Simulation summary

Q: What does r²SCAN give for Zn4Zr3TiN8 in P3m1?
A: The atomic volume is 12 Å³/atom.

Q: What does PET-OMat-S (machine-learned potential) give for orthorhombic Sc₂ZrCoCu₂Al₃ in Amm2?
A: The frequency of the lowest Γ-point optical mode (negative values denote imaginary frequencies) is 129.8 1/cm.

Q: What does r²SCAN give for hexagonal molybdenum nitride MoN in P6₃/mmc (P = 6 GPa)?
A: The D(E) averaged from about 0.2 eV below to about 0.2 eV above EF is 0.353 states/eV per atom.

Q: What does r²SCAN give for monoclinic MnSiTe₃ in C2/m?
A: The volumetric mass density is 5.21 g/cm3, the E_compound − E_competing phases is 5 meV per atom, the cohesive energy is 3.24 eV/atom and the DOS at EF is 0.36 per eV per atom.

Task: estimate the HSE06+SOC result for hole carriers in orthorhombic TlH₂PO₃ in Pna2₁.
Answer: Seebeck coefficient (1e+18 cm⁻³ doping, 600 K) 718 uV/K, Seebeck coefficient (1e+19 cm⁻³ doping, 600 K) 520 uV/K, Seebeck coefficient (1e+20 cm⁻³ doping, 600 K) 321 uV/K and Seebeck coefficient (1e+21 cm⁻³ doping, 600 K) 126 uV/K

Q: What does r2SCAN+D3(BJ) give for trigonal Hf₃S₃SeTe₂ in P31m (sheared by +1.12% between the [112̄0] and [0001] axes)?
A: The frequency of the lowest Γ-point optical mode (negative values denote imaginary frequencies) is 62.23 1/cm.

Q: What does r²SCAN give for the (101̄4) rhombohedral silver ruthenium oxide AgRuO₃ surface in R3̄ (top layer O, then O and RuO)?
A: The Δz of surface O (positive away from the slab center) is -0.10 Å.

Q: What does r²SCAN give for Mo2WAl in Fm-3m?
A: The atomic volume is 15 Å³/atom.

Task: estimate the HSE result for orthorhombic iron silicide FeSi₂ in Cmce (biaxial ε∥ = -1%, (010) plane) (remark: doubtful: two programs disagree under PBEsol).
Answer: CBM effective mass 2.62 m_0

Task: estimate the r2SCAN with HSE06 band edges result for interstitial H in La2Si2O7 in C2/m (in the growth that favours it most).
Answer: formation energy (EF = Eg/2) 0.92 eV

Task: estimate the r2SCAN+SOC result for hole carriers in hexagonal calcium copper antimonide CaCuSb in P6₃/mmc (remark: The undoped crystal's own electrons and holes change the coefficient by 10 μV/K or more up to 10¹⁹ per cm³ at 300 K, up to 10²⁰ at 600 K and up to 10²⁰ at 900 K, and the second set's often at heavier doping and lower temperature too. Those values, of which some even have their sign reversed, hang on the overlap, and on giving electrons and holes the same relaxation time. r2SCAN can close a real gap. HSE06 gives these bands a gap of 0.11 eV).
Answer: Seebeck coefficient (1e+18 cm⁻³ doping, 900 K) -9 uV/K, Seebeck coefficient (1e+19 cm⁻³ doping, 900 K) -3 uV/K and Seebeck coefficient (1e+20 cm⁻³ doping, 900 K) 49 uV/K

Q: What does r²SCAN give for orthorhombic Sm₃SbO₇ in Cmcm?
A: The frequency of the strongest IR mode is 267 1/cm, the maximum IR mode intensity is 1219 km/mol, the sum of IR intensities is 9135 km/mol and the frequency of the highest polar LO mode is 718 1/cm.